Simulation summary

| Formula | Space group | Functional | Result |
|---|---|---|---|
| O6 Ti1 W1 Zn1 | P2$_1$, #4 | r2SCAN meta-GGA | volume of the conventional unit cell 219.2 Å³; number of atoms in the cell 18; volume per atom 12.18 Å³ |
| Ni1 Pt3 | P4/mmm, #123 | r2SCAN meta-GGA | volume of the conventional unit cell 57.04 Å³; number of formula units Z 1 |
| Li3 Te4 V1 | P-43m, #215 | rev-vdW-DF2 | volume of the conventional unit cell 265.7 Å³; number of atoms in the cell 8 |
| F4 Mg1 Zn1 | Cmmm, #65 | PBEsol+D3(BJ) | volume of the conventional unit cell (12 atoms) 133.7 Å³ |
| Bi1 In1 O2 Y6 | Fm-3m, #225 | r2SCAN meta-GGA | volume of the conventional unit cell (Z = 4) 877.2 Å³ |
| W2VSi2C5 | P3m1 | r2SCAN+SOC | volume of the conventional unit cell (Z = 1) 115.4 Å³; volume per atom 11.54 Å³ |
| Gd2 O3 | P6$_3$/mmc, #194 | HSE06 hybrid DFT | volume of the conventional unit cell (Z = 2) 160.4 Å³ |
| B2TeF6 | P41 | r2SCAN+rVV10 | volume of the conventional unit cell (36 atoms) 610.9 Å³ |
| CuPt-ordered Ga$_2$PAs | R3m, #160 | GFN1-xTB (tight binding) | volume of the conventional unit cell (hexagonal axes) 277.9 Å³; number of formula units Z 3; volume per atom 23.16 Å³ |
| Hf1 Mo1 S2 Te2 | P3m1, #156 | r2SCAN+rVV10 | volume of the conventional unit cell 142.3 Å³; number of formula units Z 1 |
| SrPd2Ge2 | I4/mmm | MACE-MPA-0 (machine-learned potential) | volume of the conventional unit cell (Z = 2) 203.7 Å³ |
| Th5Be4Ga2Ge2Si3 | P-6m2 | r2SCAN meta-GGA | volume of the conventional unit cell 644.2 Å³; number of formula units Z 2 |
| In1 N4 Sc3 | R3m, #160 | SevenNet-l3i5 (machine-learned potential) | volume of the conventional unit cell (hexagonal axes) 360.3 Å³; number of formula units Z 3 |
| Ge1 O4 Re1 | P2$_1$/c, #14 | HSE06 hybrid DFT | volume of the conventional unit cell 123.1 Å³; number of formula units Z 2; volume per atom 10.26 Å³ |
| Al3 In1 N2 P2 | R3m, #160 | DFT-LDA | volume of the conventional unit cell (hexagonal axes) 753.2 Å³; number of formula units Z 6 |
| cubic MoC | - | r2SCAN meta-GGA | volume of the conventional unit cell (8 atoms) 83.13 Å³ |
| Mg3 O6 W1 | P2$_1$/c, #14 | r2SCAN meta-GGA | volume of the conventional unit cell (20 atoms) 204.0 Å³ |
| Co6 F11 O1 | C2, #5 | r2SCAN+U | volume of the conventional unit cell 412.6 Å³; number of atoms in the cell 36; volume per atom 11.46 Å³ |
| wurtzite CoO | - | r2SCAN meta-GGA | volume of the conventional unit cell (4 atoms) 46.08 Å³ |
| Pd1 Zn1 Zr4 | Cmmm, #65 | r2SCAN+SOC | volume of the conventional unit cell 243.1 Å³; number of atoms in the cell 12 |
| C1 Si3 | Cm, #8 | PET-OMAD-S (machine-learned potential) | volume of the conventional unit cell 231.4 Å³; number of formula units Z 4; volume per atom 14.46 Å³ |
| O2 Ru1 | C2/m, #12 | r2SCAN meta-GGA | volume of the conventional unit cell (18 atoms) 200.7 Å³ |
| Ho1 Na2 Nd1 O4 | I-4m2, #119 | r2SCAN meta-GGA | volume of the conventional unit cell 229.4 Å³; number of formula units Z 2; volume per atom 14.34 Å³ |
| Ge5SSeTe3 | Cm | PET-OMat-S (machine-learned potential) | volume of the conventional unit cell (20 atoms) 522.9 Å³; volume per atom 26.14 Å³ |
| Cs1 I4 | P2$_1$/c, #14 | r2SCAN meta-GGA | volume of the conventional unit cell 981.1 Å³; number of atoms in the cell 20 |
| Al5 Ga1 O9 | C2/m, #12 | r2SCAN meta-GGA | volume of the conventional unit cell (60 atoms) 571.2 Å³ |
| Al1 N1 | - | r2SCAN meta-GGA | volume of the conventional unit cell 41.54 Å³; number of atoms in the cell 4 |
| AgCuAl | P-6m2 | SevenNet-0 (machine-learned potential) | volume of the conventional unit cell 45.42 Å³; number of atoms in the cell 3; volume per atom 15.14 Å³ |
| Cs2 Hf1 I6 | Fm-3m, #225 | PET-OMat-S (machine-learned potential) | volume of the conventional unit cell (Z = 4) 1731 Å³; volume per atom 48.07 Å³ |
| C6 Cl6 | P-1, #2 | r2SCAN+rVV10 | volume of the conventional unit cell 216.0 Å³; number of atoms in the cell 12 |
| Mo2 Se7 Te1 W2 | Pm, #6 | PBE+D3(BJ) | volume of the conventional unit cell 244.7 Å³; number of formula units Z 1 |
| Au1 Cd3 Rh4 | P4/mmm, #123 | DFT (PBEsol) | volume of the conventional unit cell 126.8 Å³; number of atoms in the cell 8 |